DFT results

r2SCAN gives NdFeSi in P4/nmm an average QTAIM atomic volume of Nd of 22.5 Å³, an average QTAIM atomic volume of Fe of 13.6 Å³ and an average QTAIM atomic volume of Si of 22.9 Å³. SOGGA gives RuCu₄Al₅ in P4/mmm a DOS within ~0.2 eV of E_F of 0.208 states/eV per atom.